Computed values

[r2SCAN meta-GGA] ZnMgO2 (Pmc2_1): thermal expansion at 300 K (a) = 5.5 ppm/K, thermal expansion at 300 K (b) = 6.1 ppm/K, thermal expansion at 300 K (c) = 2.5 ppm/K
[r2SCAN meta-GGA] Hf2ZrN2 (R-3m): thermal expansion at 300 K (a) = 6.4 ppm/K, thermal expansion at 300 K (b) = 6.4 ppm/K, thermal expansion at 300 K (c) = 6.2 ppm/K
[r2SCAN meta-GGA] LaPtGe (I41md): thermal expansion at 300 K (a) = 12.0 ppm/K, thermal expansion at 300 K (b) = 12.0 ppm/K, thermal expansion at 300 K (c) = 4.8 ppm/K